First-principles data

compound  symmetry  system  functional  remark  result
orthorhombic PdSe2  Pbca  at 600 K  r2SCAN+rVV10  -  median v<sub>g</sub> (heat carriers, lowest-κ direction) 0.96 km s⁻¹; median lifetime of the phonons responsible for heat conduction along the hardest heat-flow direction 24 ps
Ba<sub>2</sub>LaV<sub>3</sub>O<sub>11</sub>  P2<sub>1</sub>/c  -  r2SCAN  -  La-site V<sub>zz</sub> -7.18 ×10²¹ V/m²; EFG asymmetry parameter η at the La site 0.65; La quadrupolar coupling magnitude 35.8 MHz; highest-frequency La NQR line 7.32 MHz
KAg<sub>2</sub>BiF<sub>8</sub>  P-1  -  HSE06  -  computed direct band gap 2.80 eV; computed band gap including spin-orbit coupling 2.67 eV
YBiMg<sub>2</sub>O<sub>6</sub>  R3  -  HSE06  -  clamped-ion dielectric permittivity ε(∞) 3.94; refractive index n 1.98; n<sub>max</sub> − n<sub>min</sub> 0.049; sub-gap reflectivity R 0.109; α<sub>el</sub> 14.4 Å³ per formula unit
1T-stannic selenide  -  ε_[0001] = -1%, uniaxial  r2SCAN+D3(BJ)  without LO-TO splitting  highest Γ-point phonon frequency 251 1/cm
aluminium monoxycarbide (Al<sub>2</sub>CO)  R-3m  -  phonons at Γ and the response to a field (r2SCAN)  -  AMSET input static dielectric constant ε<sub>0</sub> 14.5; effective polar optical phonon energy 90 meV
In<sub>6</sub>TeO<sub>12</sub>  R-3  -  r2SCAN  -  α<sub>e</sub> 1.18; E<sub>b</sub> (electron polaron) 70 meV; conduction-band polaron mass 0.26 m₀; average energy of the polar longitudinal-optic modes 58 meV
LaMo<sub>5</sub>  P4/mmm  -  PET-OMat-S (machine-learned potential)  -  elastic constant C<sub>44</sub> 17.88 GPa; VRH Poisson's ratio 0.371; longitudinal acoustic velocity (polycrystalline average) 4.662 km s⁻¹; speed of sound (shear waves, polycrystal) 2.111 km s⁻¹; Θ<sub>D</sub> (elastic) 269.1 K
Ba2Ag2CoO2Se2  I4/mmm  -  r2SCAN  doubtful: it relaxed to a cell whose proportions differ from the given one's by over 8%; without LO-TO splitting  highest Γ-point phonon frequency 377 1/cm
Tm<sub>2</sub>Pd<sub>2</sub>Pb  P4/mbm  -  r2SCAN  -  plasma energy ħω_p along a 3.9 eV; ħω_p,c 5.8 eV
C10H24Cl4CuN4S2  P-1  -  r2SCAN+rVV10  -  electron density-of-states effective mass 13 m₀; effective density of states in the conduction band at room temperature 1.1e+21 per cm³; ΔE to next CB (same spin) 2.65 eV; m*<sub>DOS</sub>,h 13 m₀; valence band effective density of states N<sub>v</sub> at room temperature 1.2e+21 per cm³; E(VB) − E(VB−1) in the spin channel of the valence-band maximum 0.32 eV
strontium pentafluoroaluminate (SrAlF<sub>5</sub>)  P2<sub>1</sub>/c  -  r2SCAN  -  stiffness matrix element C<sub>44</sub> 26.2 GPa; stiffness matrix element C<sub>55</sub> 52.4 GPa; stiffness matrix element C<sub>66</sub> 23.8 GPa; stiffness matrix element C<sub>15</sub> -5.6 GPa; stiffness matrix element C<sub>25</sub> -8.3 GPa; stiffness matrix element C<sub>35</sub> -14.5 GPa